Simulation summary

MACE-MPA-0 (machine-learned potential) predicts that CrNi7 (space group Fm-3m) has a volume of the unit cell of 356.5 Å³ and a number of formula units Z of 4.
r2SCAN gives B19 AuTi a cell volume V (4 atoms) of 67.50 Å³.
PET-OMat-S (machine-learned potential) gives L12 Fe3Ga (space group Pm-3m, #221) a unit cell volume of 48.83 Å³ and a number of atoms in the cell of 4.
PBE+D3(BJ) predicts that tetragonal ordered Cd0.5Hg0.5I2 (space group P-4m2, #115) has a unit cell volume (6 atoms) of 241.5 Å³.
B3LYP predicts that orthorhombic GdS3Sc (space group Pnma, #62) has a volume of the conventional unit cell of 448.6 Å³ and a number of formula units Z of 4.
r2SCAN+rVV10 gives Rb2CaCdP2 (space group Ibam) a unit-cell volume (Z = 4) of 707.8 Å³ and a volume per atom of 29.49 Å³.
PBEsol predicts that orthorhombic CuNb2Si2 (space group Immm, #71) has a conventional cell volume of 143.2 Å³, a number of atoms in the cell of 10 and a volume per atom of 14.32 Å³.
Stillinger-Weber (force field) predicts that orthorhombic Cd3STe3Zn (space group Amm2, #38) has a volume of the conventional unit cell of 478.5 Å³, a number of formula units Z of 2 and a volume per atom of 29.90 Å³.
r2SCAN predicts that orthorhombic Au10BaSb (space group Pmmm, #47) has a unit-cell volume of 256.3 Å³ and a number of formula units Z of 1.
r2SCAN predicts that Sc2CrGaC (space group P4/mmm) has a unit cell volume (Z = 1) of 79.90 Å³.
rVV10 predicts that orthorhombic Se4Te4TiW3 (space group Pmm2, #25) has a unit cell volume (Z = 1) of 293.5 Å³.
PET-OMAD-S (machine-learned potential) gives tetragonal ordered Hf0.5Zr1.5Au (space group P4mm, #99) a cell volume (6 atoms) of 122.0 Å³ and a volume per atom of 20.33 Å³.
r2SCAN predicts that trigonal HfOs2P2 (space group P-3m1, #164) has a cell volume V (Z = 1) of 78.85 Å³.
r2SCAN gives cubic Al16Co7Zr6 (space group Fm-3m, #225) a volume of the unit cell of 1731 Å³, a number of atoms in the cell of 116 and a volume per atom of 14.92 Å³.
r2SCAN+D3(BJ) gives Ti2CF2 (space group P-3m1) a unit cell volume of 55.21 Å³ and a number of atoms in the cell of 5.
r2SCAN predicts that tetragonal AgAsCd2I2 (space group I-4m2, #119) has a unit-cell volume (Z = 2) of 411.0 Å³.